Simulation summary

| Formula | Space group | Method | Remark | Result |
|---|---|---|---|---|
| LiBeP | P6₃mc | r2SCAN+rVV10 | - | unit-cell volume 71.88 Å³; number of atoms in the cell 6 |
| Nb₂Cu | I4/mmm | DFT (r2SCAN) | - | unit-cell volume 96.30 Å³; number of formula units Z 2 |
| Cs₃Na₃As₂ | R3̄m | DFT (PBEsol) | - | unit-cell volume (hexagonal axes) 937.8 Å³; number of formula units Z 3 |
| RbHf4Zr2N7 | R-3m | DFT (r2SCAN) | - | unit-cell volume (hexagonal axes) 543.1 Å³; number of formula units Z 3 |
| In2Ga3N5 | R3m | DFT (PBEsol) | - | unit-cell volume (hexagonal axes) 389.5 Å³; number of atoms in the cell 30; volume per atom 12.98 Å³ |
| SbNbS₄ | P3m1 | PBE+D3(BJ) | - | unit-cell volume (Z = 1) 124.3 Å³; volume per atom 20.72 Å³ |
| Cu3Au-type HfPt₃ | - | DFT (r2SCAN) | - | unit-cell volume (4 atoms) 64.34 Å³ |
| TlNa2AgO2 | I4/mmm | MACE-MPA-0 (machine-learned potential) | - | unit-cell volume (12 atoms) 213.4 Å³ |
| Sr₂TiMoO₆ | I4/m | DFT (r2SCAN) | doubtful | unit-cell volume 246.1 Å³; number of atoms in the cell 20; volume per atom 12.31 Å³ |
| Na₂CoSnO₄ | Pc | PBE+U | - | unit-cell volume 243.8 Å³; number of atoms in the cell 16 |
| Zn₄ZrP₂As₂ | P4/mmm | DFT (PBEsol) | - | unit-cell volume 172.8 Å³; number of atoms in the cell 9 |
| TaWGe | P-62m | DFT (r2SCAN) | - | unit-cell volume (9 atoms) 143.3 Å³; volume per atom 15.92 Å³ |
| ZnTiF6 | R-3 | PET-MAD-S 1.6 (machine-learned potential) | - | unit-cell volume (hexagonal axes, Z = 3) 310.3 Å³ |
| NbMo5 | P4/mmm | BLYP | - | unit-cell volume (Z = 1) 100.9 Å³ |
| BaPtP | P2₁3 | DFT (r2SCAN) | - | unit-cell volume 283.7 Å³; number of formula units Z 4 |
| NiHfF6 | Fm-3m | r2SCAN+U | - | unit-cell volume (Z = 4) 509.4 Å³ |
| SrMgIr₂Si | P4/nmm | DFT (r2SCAN) | - | unit-cell volume 187.8 Å³; number of formula units Z 2 |
| WMoN | P2/m | DFT (PBE) | - | unit-cell volume (6 atoms) 72.94 Å³ |
| Pd₈In | I4/mmm | DFT (PBEsol) | - | unit-cell volume 269.8 Å³; number of atoms in the cell 18 |
| zinc-blende AlP | - | DFT (LDA) | - | unit-cell volume (8 atoms) 160.7 Å³; volume per atom 20.09 Å³ |
| Ni₂InSb | Pmn2₁ | DFT (PBEsol) | - | unit-cell volume (8 atoms) 128.3 Å³ |
| SnGe2 | I-4m2 | DFT (PBEsol) | - | unit-cell volume 319.9 Å³; number of formula units Z 4 |
| Co₂RuSi₂ | Fmmm | r2SCAN+rVV10 | - | unit-cell volume (20 atoms) 240.5 Å³ |
| WSSe | P3m1 | PBE+D3(BJ) | - | unit-cell volume (12 atoms) 224.0 Å³ |